Within PBEsol, VCrNi12In2 (space group I4/mmm) (remark: another spin order may be lower) is found to have a total magnetic moment of 1.08 μB per formula unit. MgSiP2 (space group Pna21) was studied in r2SCAN, where its total magnetic moment equals 0.00 μB per formula unit. Within r2SCAN+rVV10, WNa3Cl6 (space group P21/c, no. 14) is found to have a total magnetic moment of 0.00 μB per formula unit. Within r2SCAN, Sr2PtGe2 (space group Immm) is found to have a total magnetic moment of 0.00 μB per formula unit. Pt9Ba2Si5Sb (space group C2, no. 5) was studied in PBEsol, where its total magnetic moment equals 0.00 μB per formula unit. Within r2SCAN, KInTe2 (space group I-4m2) is found to have a total magnetic moment of 0.00 μB per formula unit. Na2P2O3S3 (space group P1) was studied in r2SCAN+rVV10, where its total magnetic moment equals 0.00 μB per formula unit. Within PBEsol, Fe7Ni (space group Fm-3m) (remark: not the ground state; doubtful: a reported test of magnetic order or of stability may not show what is said of it) is found to have a total magnetic moment of 6.12 μB per formula unit. Within r2SCAN+rVV10, Hg2TeSe (space group P2/m) is found to have a total magnetic moment of 0.00 μB per formula unit. Within r2SCAN+rVV10, CsRb2K2F5 (space group Immm) is found to have a total magnetic moment of 0.00 μB per formula unit. chalcopyrite InGaP2 (space group I-42d) was studied in r2SCAN+rVV10, where its total magnetic moment equals 0.00 μB per formula unit. Within HSE06, RuMn7 (space group Im-3m, no. 229) (remark: another spin order may be lower) is found to have a total magnetic moment of 29.81 μB per formula unit. Within PBEsol, Ni4Au2Ag3 (space group C2/m) (remark: another spin order may be lower) is found to have a total magnetic moment of 0.75 μB per formula unit. Cu3MnN (space group Pm-3m, no. 221) was studied in optB86b-vdW (remark: another spin order may be lower), where its total magnetic moment equals 3.95 μB per formula unit. Within MS2, FeNbB (space group P-62m, no. 189) (remark: doubtful) is found to have a total magnetic moment of 0.63 μB per formula unit. MnTl2SiS4 (space group I-42m, no. 121) was studied in r2SCAN, where its total magnetic moment equals 0.00 μB per formula unit. Within r2SCAN, NdAsO3 (space group Pnma, no. 62) (remark: 4f moments left out) is found to have a total magnetic moment of 0.00 μB per formula unit. Within r2SCAN+U, LiNiPO4 (space group Cmcm) is found to have a total magnetic moment of 0.00 μB per formula unit. Within r2SCAN+U, Mn3Li4O7 (space group P-1, no. 2) is found to have a total magnetic moment of 3.00 μB per formula unit. Within HSE06, MgRbBO3 (space group P213, no. 198) is found to have a total magnetic moment of 0.00 μB per formula unit. Within r2SCAN, gadolinium chromate(V) zircon (remark: the magnetic order is undecided) is found to have a total magnetic moment of 1.00 μB per formula unit. Na6MgO4 (space group P63mc) was studied in r2SCAN+rVV10, where its total magnetic moment equals 0.00 μB per formula unit. Within r2SCAN, Au6PtCoMn (space group Cm, no. 8) (remark: another spin order may be lower) is found to have a total magnetic moment of 6.53 μB per formula unit. RhLaSb (space group Pnma, no. 62) was studied in r2SCAN, where its total magnetic moment equals 0.00 μB per formula unit.